First-principles data

Formula; Symmetry; Functional; Result
quadruple perovskite YbCu3Mn4O12; -; r2SCAN+U; "mean atoms-in-molecules (AIM) basin volume for Yb 11.6 Å3; mean atoms-in-molecules (AIM) basin volume for Cu 9.3 Å3; mean atoms-in-molecules (AIM) basin volume for Mn 6.7 Å3; mean atoms-in-molecules (AIM) basin volume for O 10.3 Å3"
Ni6IrZn; P4/mmm; DFT-r2SCAN; "mean atoms-in-molecules (AIM) basin volume for Ni 10.7 Å3; mean atoms-in-molecules (AIM) basin volume for Ir 15.9 Å3; mean atoms-in-molecules (AIM) basin volume for Zn 10.7 Å3"
LiTlNpS3; Cmcm; DFT-r2SCAN; "mean atoms-in-molecules (AIM) basin volume for Li 3.4 Å3; mean atoms-in-molecules (AIM) basin volume for Tl 31.3 Å3; mean atoms-in-molecules (AIM) basin volume for Np 19.3 Å3; mean atoms-in-molecules (AIM) basin volume for S 31.1 Å3"
Bi3Te2Se2; C2/m; r2SCAN+rVV10; "mean atoms-in-molecules (AIM) basin volume for Bi 26.9 Å3; mean atoms-in-molecules (AIM) basin volume for Te 42.5 Å3; mean atoms-in-molecules (AIM) basin volume for Se 35.6 Å3"
C2H2KN5O2; P21/c; r2SCAN+rVV10; "mean atoms-in-molecules (AIM) basin volume for K 20.0 Å3; mean atoms-in-molecules (AIM) basin volume for C 8.5 Å3; mean atoms-in-molecules (AIM) basin volume for O 16.2 Å3; mean atoms-in-molecules (AIM) basin volume for N 12.4 Å3; mean atoms-in-molecules (AIM) basin volume for H 4.8 Å3"
Pd(NH3)4Cl2·4NH3; P21/c; r2SCAN+rVV10; "mean atoms-in-molecules (AIM) basin volume for Pd 23.3 Å3; mean atoms-in-molecules (AIM) basin volume for N 17.4 Å3; mean atoms-in-molecules (AIM) basin volume for H 3.6 Å3; mean atoms-in-molecules (AIM) basin volume for Cl 32.8 Å3"
LaCrN3; C2/c; DFT-r2SCAN; "mean atoms-in-molecules (AIM) basin volume for La 19.0 Å3; mean atoms-in-molecules (AIM) basin volume for Cr 8.0 Å3; mean atoms-in-molecules (AIM) basin volume for N 15.7 Å3"
Ba3Zn6Si4TeO20; C2/m; DFT-r2SCAN; "mean atoms-in-molecules (AIM) basin volume for Ba 24.7 Å3; mean atoms-in-molecules (AIM) basin volume for Zn 10.1 Å3; mean atoms-in-molecules (AIM) basin volume for Si 2.9 Å3; mean atoms-in-molecules (AIM) basin volume for Te 8.3 Å3; mean atoms-in-molecules (AIM) basin volume for O 14.8 Å3"